{"compound": "ZnAl2S2TeSe", "space_group": "P1", "method": "PBEsol", "volume of the conventional unit cell [Å³]": 165.2, "number of formula units Z": 1}
{"compound": "C12H8O14Sr2", "space_group": "P-1", "method": "r²SCAN+rVV10", "volume of the conventional unit cell [Å³]": 386.6, "number of atoms in the cell": 36}
{"compound": "half-Heusler IrTiAs", "method": "MS2", "volume of the conventional unit cell [Å³]": 203.0, "number of formula units Z": 4}
{"compound": "LaLu2AlO6", "space_group": "R3", "method": "SevenNet-0 (machine-learned potential)", "volume of the conventional unit cell (hexagonal axes) [Å³]": 397.8, "number of formula units Z": 3}
{"compound": "V2MgO6", "space_group": "P-31m", "method": "CHGNet 0.3.0 (machine-learned potential)", "volume of the conventional unit cell [Å³]": 96.50, "number of atoms in the cell": 9}
{"compound": "half-Heusler CoTiAs", "method": "PBEsol", "volume of the conventional unit cell (12 atoms) [Å³]": 169.8}
{"compound": "Sn2RhCa", "space_group": "P21/m", "method": "r2SCAN", "volume of the conventional unit cell (Z = 2) [Å³]": 177.6, "volume per atom [Å³]": 22.20}
{"compound": "Ni3Pt3FeMn", "space_group": "C2/m", "method": "HSE06", "volume of the conventional unit cell [Å³]": 217.7, "number of formula units Z": 2}
{"compound": "SnHfO4", "space_group": "P4/mmm", "method": "PET-OMat-S (machine-learned potential)", "volume of the conventional unit cell [Å³]": 66.83, "number of formula units Z": 1}
{"compound": "FeNiAl2", "space_group": "P4/mmm", "method": "HSE06", "volume of the conventional unit cell (Z = 1) [Å³]": 46.02, "volume per atom [Å³]": 11.51}
{"compound": "Na3Rb2CsAs2", "space_group": "R-3m", "method": "r²SCAN+SOC", "volume of the conventional unit cell (hexagonal axes) [Å³]": 917.3, "number of atoms in the cell": 24}
{"compound": "BiHfSrSb5", "space_group": "P4/mmm", "method": "LDA", "volume of the conventional unit cell [Å³]": 211.9, "number of formula units Z": 1}
{"compound": "ZnFeMn2C", "space_group": "P4/mmm", "method": "PBEsol", "volume of the conventional unit cell [Å³]": 54.16, "number of atoms in the cell": 5, "volume per atom [Å³]": 10.83}
{"compound": "InKC2O6", "space_group": "C2/c", "method": "HSE06", "volume of the conventional unit cell [Å³]": 678.4, "number of atoms in the cell": 40, "volume per atom [Å³]": 16.96}
{"compound": "Rh3ThB", "space_group": "Pm-3m", "method": "r²SCAN+rVV10", "volume of the conventional unit cell (Z = 1) [Å³]": 76.15}
{"compound": "AsTe", "space_group": "Fm-3m", "method": "SevenNet-l3i5 (machine-learned potential)", "volume of the conventional unit cell [Å³]": 209.2, "number of formula units Z": 4}